{"formula": "Bi3ScSe6", "sg": "P21/m", "case": "holes", "xc": "r²SCAN+SOC", "remark": "The undoped crystal's own electrons and holes change the coefficient by 10 μV/K or more up to 10¹⁹ per cm³ at 600 K and up to 10²⁰ at 900 K, and the second set's often at heavier doping and lower temperature too. Those values, of which some even have their sign reversed, hang on the gap, and on giving electrons and holes the same relaxation time. r2SCAN usually makes a gap too narrow. HSE06 gives these bands a gap of 0.56 eV", "highest power factor over relaxation time (300 K) [×10¹⁰ W/(m K² s)]": 3.8, "highest power factor over relaxation time (600 K) [×10¹⁰ W/(m K² s)]": 7.0, "highest power factor over relaxation time (900 K) [×10¹⁰ W/(m K² s)]": 10}
{"formula": "Lu11Y5O24", "sg": "C2", "xc": "r²SCAN", "electronic permittivity": 3.83, "ionic permittivity": 8.95, "refractive index": 1.96, "birefringence": 0.001, "reflectance below the gap": 0.105, "electronic polarisability [Å³ per formula unit]": 65.8}
{"formula": "alpha-Ti", "sg": "P63/mmc", "xc": "HSE06", "lowest optical phonon at the zone centre (negative if imaginary) [cm⁻¹]": 59.94}
{"formula": "PbUO4", "sg": "Pbcm", "case": "O vacancy, site 8e at 0.3 0.09 0.58", "xc": "r²SCAN with HSE06 band edges", "remark": "further charges may be stable", "zero phonon line (electron capture at charge +2) [eV]": 1.63, "relaxation energy (electron capture at charge +2) [eV]": 0.59, "classical barrier to nonradiative capture (electron capture at charge +2) [eV]": 0.46, "emission peak if radiative (electron capture at charge +2) [eV]": 1.04}
{"formula": "Lu3Sc2Ga3O12", "sg": "Ia-3d", "xc": "HSE06", "computed least direct gap [eV]": 5.54, "computed band gap with spin-orbit coupling [eV]": 5.51}
{"formula": "(010)-oriented SrIn2Se4 surface", "sg": "Fddd", "case": "terminated by a half layer of Sr over Se", "xc": "r²SCAN+rVV10", "mean surface energy [J/m²]": 0.52, "mean tensile surface stress averaged over directions [N/m]": -0.3}
{"formula": "TlGaGeF6", "sg": "C2", "xc": "r²SCAN", "volume [Å³/atom]": 17.7}
{"formula": "LiGdSi2", "sg": "Pnma", "xc": "r²SCAN", "energy of formation [eV/atom]": -0.61}
{"formula": "Al4Se5S", "sg": "Cm", "xc": "HLE16", "computed band gap [eV]": 2.54}
{"formula": "ScIn(BO3)2", "sg": "R-3", "xc": "r²SCAN", "lattice thermal conductivity along a at 300 K by the Boltzmann equation in r2SCAN [W/(m K)]": 14.70, "lattice thermal conductivity along b at 300 K by the Boltzmann equation in r2SCAN [W/(m K)]": 14.70, "lattice thermal conductivity along c at 300 K by the Boltzmann equation in r2SCAN [W/(m K)]": 12.61, "free path beyond which half of the heat is carried at 300 K by the Boltzmann equation in r2SCAN [nm]": 56.8, "mean lattice thermal conductivity with one isotope of each element at 300 K by the Boltzmann equation in r2SCAN [W/(m K)]": 14.17, "share of the heat-carrying phonons' scattering that is by four-phonon collisions at 300 K by the Boltzmann equation in r2SCAN [%]": 3.8}
{"formula": "Pt3Pd2In", "sg": "Fddd", "case": "-3% biaxial strain in the (001) plane, other dimensions held", "xc": "r²SCAN", "mean distance to the nearest neighbour [Å]": 2.722, "shortest distance from Pt to its first shell of neighbours [Å]": 2.706, "longest distance from Pt to its first shell of neighbours [Å]": 2.823}
{"formula": "SiB5C", "sg": "Cm", "xc": "r²SCANh", "computed band gap [eV]": 3.03}
{"formula": "P63/mmc WSe2(0001) on Cmcm YBO3(100)", "xc": "r²SCAN+rVV10", "work of separation [J/m²]": 0.438, "shortest distance across [Å]": 2.94, "interface dipole [eV]": -0.101}
{"formula": "YCoSn3", "sg": "Cmmm", "xc": "r²SCAN", "field gradient Vzz (Y) [×10²¹ V/m²]": 1.96, "field gradient's asymmetry (Y)": 0.53, "field gradient Vzz (Co) [×10²¹ V/m²]": -2.33, "field gradient's asymmetry (Co)": 0.01, "quadrupole coupling size (Co) [MHz]": 23.7, "highest NQR line (Co) [MHz]": 5.08}
{"formula": "MgCd2O3", "sg": "P-3m1", "xc": "r²SCAN", "gap slope with pressure [meV/GPa]": 20.2, "computed gap slope with log volume [eV]": -3.05, "computed least direct gap slope with log volume [eV]": -3.47, "hydrostatic bulk modulus [GPa]": 151}
{"formula": "(201)-oriented Zr2S surface", "sg": "Pnma", "xc": "r²SCAN+rVV10", "surface energy [J/m2]": 1.66}
{"formula": "Zr3Mn2Au", "sg": "P4/mmm", "xc": "PBEsol", "remark": "without LO-TO splitting", "top optical phonon [cm-1]": 240}
{"formula": "Tm3AsS2", "sg": "Immm", "xc": "r²SCAN with the coupling to phonons", "Sommerfeld coefficient γ in r2SCAN, with any correction for spin-orbit coupling [mJ/(mol K²)]": 6.76}
{"formula": "yttrium scandate", "sg": "Ibca", "case": "F substituting for O, site 16f at 0.11 0.15 0.87", "xc": "r²SCAN with HSE06 band edges", "transition level above valence band (+1/0) [eV]": 4.60, "transition level below conduction band (+1/0) [eV]": 1.01}
{"formula": "Pd5Pt4Ge4", "sg": "I4/m", "xc": "r²SCAN", "resistivity times mean free path along worst axis [×10⁻¹⁶ Ω m²]": 28.4}
{"formula": "(10-1)-oriented Sr2CaWO6 surface", "sg": "P2_1/c", "case": "terminated by O over O and O, from the bulk band edges", "xc": "r²SCAN", "surface electron affinity [eV]": 2.78}
{"formula": "C6H4Cl2N2O2", "sg": "P2_1/c", "xc": "r²SCAN+SOC", "valence spin splitting [meV]": 0.00, "valence spin splitting coefficient α [eV Å]": 0.00, "conduction spin splitting [meV]": 0.00, "conduction spin splitting coefficient α [eV Å]": 0.00}
{"formula": "Ca3LaNiTi2N6", "sg": "I4mm", "case": "u: 4.5, j: 0.93, double counting: fixed, bands: pbesol, kelvin: 600", "xc": "PBEsol+DMFT at 600 K with U = 4.5 eV, J = 0.93 eV and a fixed double counting", "magnetic ions' share of the states at the poorer edge of the gap by DMFT, taken as 0 if there is no gap or a wide band sets it [%]": 0.00}
{"formula": "Co2VSe4", "sg": "Cm", "xc": "r²SCAN", "elastic constant (C46) [GPa]": 6.3}